Computed values

## Sr6PtZn2 (space group P21/c, #14)
r2SCAN results
energy above the convex hull: 44 meV atom⁻¹
cohesive energy: 2.46 eV per atom
electronic DOS g(EF): 0.70 per eV per atom
bare Sommerfeld coefficient: 14.85 mJ/(mol K²)
crystal density: 3.97 g/cm^3
formation energy with SOC: -0.289 eV per atom

## AcRh3Sn2 (space group P6/mmm, #191)
r2SCAN results
energy above the convex hull: 0.0 meV atom⁻¹
cohesive energy: 5.10 eV per atom
electronic DOS g(EF): 0.34 per eV per atom
bare Sommerfeld coefficient: 4.74 mJ/(mol K²)
crystal density: 10.36 g/cm^3
formation energy with SOC: -0.710 eV per atom

## EuCl4 (space group C2/m, #12)
r2SCAN+rVV10 results
energy above the convex hull: 112 meV atom⁻¹
cohesive energy: 3.37 eV per atom
electronic DOS g(EF): 0.81 per eV per atom
bare Sommerfeld coefficient: 9.60 mJ/(mol K²)
crystal density: 3.04 g/cm^3

## MgAuAl2 (space group Cmcm)
r2SCAN results
energy above the convex hull: 0.0 meV atom⁻¹
cohesive energy: 3.48 eV per atom
electronic DOS g(EF): 0.31 per eV per atom
bare Sommerfeld coefficient: 2.92 mJ/(mol K²)
crystal density: 6.37 g/cm^3
formation energy with SOC: -0.428 eV per atom

## Sr2Ca3Mg (space group Cmmm, #65)
r2SCAN results
energy above the convex hull: 59 meV atom⁻¹
cohesive energy: 1.90 eV per atom
electronic DOS g(EF): 1.08 per eV per atom
bare Sommerfeld coefficient: 15.24 mJ/(mol K²)
crystal density: 2.04 g/cm^3

## Ca2Ir3PdGe4 (space group P-4m2, #115)
r2SCAN results
energy above the convex hull: 51 meV atom⁻¹
cohesive energy: 5.20 eV per atom
electronic DOS g(EF): 0.57 per eV per atom
bare Sommerfeld coefficient: 13.5 mJ/(mol K²)
crystal density: 9.64 g/cm^3
formation energy with SOC: -0.673 eV per atom

## RuPt2 (space group I4/mmm, #139)
r2SCAN results
energy above the convex hull: 28 meV atom⁻¹
cohesive energy: 5.88 eV per atom
electronic DOS g(EF): 1.24 per eV per atom
bare Sommerfeld coefficient: 8.79 mJ/(mol K²)
crystal density: 18.5 g/cm^3
formation energy with SOC: 0.002 eV per atom

## Pd3Au2Al (space group Cmmm, #65)
r2SCAN results
energy above the convex hull: 0.0 meV atom⁻¹
cohesive energy: 4.26 eV per atom
electronic DOS g(EF): 0.24 per eV per atom
bare Sommerfeld coefficient: 3.42 mJ/(mol K²)
crystal density: 13.2 g/cm^3
formation energy with SOC: -0.469 eV per atom

## Ca5Mg2Al (space group Pbam, #55)
r2SCAN results
energy above the convex hull: 55 meV atom⁻¹
cohesive energy: 2.26 eV per atom
electronic DOS g(EF): 0.74 per eV per atom
bare Sommerfeld coefficient: 14.08 mJ/(mol K²)
crystal density: 1.75 g/cm^3

## Fe6Ni5Pt (space group Cmmm, #65)
r2SCAN results
energy above the convex hull: 8 meV atom⁻¹
cohesive energy: 4.89 eV per atom
electronic DOS g(EF): 0.61 per eV per atom
bare Sommerfeld coefficient: 17.4 mJ/(mol K²)
crystal density: 9.79 g/cm^3
formation energy with SOC: -0.142 eV per atom

## Ti6Ga2As (space group P-62m, #189)
r2SCAN results
energy above the convex hull: 7 meV atom⁻¹
cohesive energy: 4.69 eV per atom
electronic DOS g(EF): 0.76 per eV per atom
bare Sommerfeld coefficient: 16.11 mJ/(mol K²)
crystal density: 5.67 g/cm^3

## La2TiIr4Si3 (space group P-4m2, #115)
r2SCAN results
energy above the convex hull: 0.0 meV atom⁻¹
cohesive energy: 6.59 eV per atom
electronic DOS g(EF): 0.47 per eV per atom
bare Sommerfeld coefficient: 11.0 mJ/(mol K²)
crystal density: 10.88 g/cm^3
formation energy with SOC: -1.083 eV per atom